First-principles data

## monoclinic Be$_2$MgO$_8$P$_2$ (P2$_1$/c)
r²SCAN results
volume of the unit cell (26 atoms): 259.5 Å³

## orthorhombic BiClO$_2$Sr (Cmcm)
PET-OMat-S+D3(BJ) (machine-learned potential) results
conventional cell volume: 400.4 Å³
number of formula units Z: 4